Calculated properties

We ran DFT (r2SCAN) on ordered LaRh2As1.5P0.5 [P-4m2] and found that its g(E_F) is 0.54 per eV per atom. When Au4GaSn [C2/m] is calculated with DFT (r2SCAN), the g(E_F) is 0.38 per eV per atom. When Pt6AuSn [P4/mmm] is calculated with DFT (r2SCAN), the g(E_F) is 1.02 per eV per atom. When ScCo5P3 [Pnma] is calculated with DFT (r2SCAN), the g(E_F) is 0.27 per eV per atom.